{"compound": "RaMoF6", "space_group": "R-3m", "system": "S substituting for F, 1 in 18", "method": "r²SCAN", "remark": "doubtful: the cells may differ in a second way, such as a distortion that only some of them made, so their differences needn't come from the stated change", "lattice constant a [Å]": 7.873, "cell length c [Å]": 7.578, "average distance from the dopant site to its nearest neighbor [Å]": 2.110, "per-atom volume change ΔV/V0 [%]": 4.843}
{"compound": "trigonal Hf4Se7Te", "space_group": "No. 156", "system": "-3% biaxial strain in the (0001) plane", "method": "r2SCAN+D3(BJ)", "out-of-plane strain normal to (0001) [%]": 1.304}
{"compound": "Y2ScNa3O6", "space_group": "C2/m", "method": "r²SCAN", "ΔEf [eV per atom]": -3.06}
{"compound": "monoclinic Co4GeAs3", "space_group": "No. 6", "method": "r²SCAN", "elastic tensor component C11 [GPa]": 289, "elastic tensor component C12 [GPa]": 146, "elastic tensor component C13 [GPa]": 108, "elastic tensor component C22 [GPa]": 268, "elastic tensor component C23 [GPa]": 112, "elastic tensor component C33 [GPa]": 255}
{"compound": "Ti3SiN2", "space_group": "P63/mmc", "system": "dilute Ga solute", "method": "r²SCAN", "remark": "it replaces Si", "enthalpy of dissolution per solute atom at saturation [eV]": -0.18, "volume difference relative to the pure host [Å³ per solute atom]": 2.4}
{"compound": "orthorhombic Al2Se2S", "space_group": "No. 44", "system": "hole carriers", "method": "r2SCAN + spin-orbit coupling", "maximum PF/τ at 300 K [×10¹⁰ W/(m K² s)]": 11, "maximum PF/τ at 600 K [×10¹⁰ W/(m K² s)]": 24, "maximum PF/τ at 900 K [×10¹⁰ W/(m K² s)]": 32}
{"compound": "tetragonal Au2TaAl", "space_group": "No. 99", "method": "r²SCAN", "shear elastic modulus [GPa]": 52.2, "Young's modulus [GPa]": 142, "Poisson's ratio (μ)": 0.36, "D_calc [g/cm^3]": 14.9, "bulk modulus [GPa]": 165, "universal elastic anisotropy (AU)": 0.35}
{"compound": "In3PS3", "space_group": "Pmn21", "system": "at 300 K", "method": "r2SCAN+rVV10", "frequency at which the normalised accumulated lattice thermal conductivity for 100 nm crystallites reaches 50% [cm-1]": 50, "frequency at which the normalised accumulated lattice thermal conductivity for 100 nm crystallites reaches 90% [cm-1]": 99}
{"compound": "orthorhombic Ba2BiFeS5", "space_group": "No. 62", "system": "at 600 K", "method": "r2SCAN+rVV10", "cubic force at classical thermal amplitudes (% of harmonic)": 28, "four-phonon percentage of the total scattering rate of heat-carrying phonons": 9, "percentage of lattice thermal conductivity from wave-like tunnelling": 21}
{"compound": "tetragonal La3Cu2Zn(110)", "space_group": "No. 123", "system": "7.7 Å film", "method": "HSE06", "remark": "doubtful: it includes the strain energy of another functional's geometry", "surface energy γ [J/m^2]": 0.83}
{"compound": "Pd4Bi3", "space_group": "I4/mmm", "method": "r²SCAN", "unscreened Drude plasma energy [eV]": 5.34, "minimum unscreened ħω_p over polarizations [eV]": 4.68, "lowest volume plasmon energy Ep [eV]": 10.37, "plasmonic FOM (−Re ε/Im ε) at 633 nm": 0.58, "percentage of solar radiation absorbed by an opaque slab [%]": 33, "light transmittance τv of a 10 nm layer [%]": 26}
{"compound": "orthorhombic TaAl", "space_group": "No. 63", "method": "r²SCAN", "optical absorption per unit volume of a small spherical particle in water between 400 and 700 nm [μm²/μm³]": 12, "optical absorption per unit volume of a small spherical particle in water between 700 and 1350 nm [μm²/μm³]": 5.0}
{"compound": "monoclinic Mg4HgO5", "space_group": "No. 12", "method": "r2SCAN+rVV10", "magnetic moment [μ_B/atom]": 0.00}
{"compound": "monoclinic Sc3CoRh2Pt6", "space_group": "No. 12", "method": "PBEsol+DMFT", "largest lasting magnetic moment of any d shell in the paramagnetic regime [μ_B]": 1.711, "max. instantaneous d moment [μ_B]": 1.912}
{"compound": "BaSrGa", "space_group": "C2/m", "method": "r²SCAN", "Fermi-level spin polarization [%]": 13}
{"compound": "orthorhombic SrSn2O3(010)", "space_group": "No. 54", "system": "outermost layer 2 Sn, subsurface 3 O, from the bulk band edges", "method": "r2SCAN+rVV10", "surface ionisation energy [eV]": 5.61}